Calculated properties

Within r2SCAN meta-GGA, the molybdenum boride Mo2B3 (P63/mmc, hexagonal) is found to have a conventional cell volume of 102.5 Å³ and a number of formula units Z of 2.
the cobalt rhodium bismuth phosphide CoRh3Bi4P4 (P1, triclinic) was studied in MACE-MPA-0 (machine-learned potential), where its unit cell volume (12 atoms) equals 236.7 Å³.
the silver mercury titanium sulfide Ag2Hg2TiS4 (I-42m, tetragonal) was studied in r2SCAN meta-GGA, where its conventional cell volume (18 atoms) equals 410.5 Å³.
NiSn (C2/m) was studied in CHGNet 0.3.0 (machine-learned potential), where its unit cell volume (16 atoms) equals 269.7 Å³.
Within optB88-vdW, intermetallic NbAu3 (Pmmn, orthorhombic) is found to have a cell volume of 142.4 Å³ and a number of formula units Z of 2.
AlSb (F-43m) was studied in DFT (PBEsol), where its conventional cell volume (8 atoms) equals 233.7 Å³.
Ca3Ni4Ga7 (C2/m) was studied in r2SCAN meta-GGA, where its volume of the unit cell equals 469.0 Å³, its number of atoms in the cell equals 28 and its volume per atom equals 16.75 Å³.
HfZrBr8 (P2) was studied in HSE06+D3, where its cell volume (10 atoms) equals 346.9 Å³.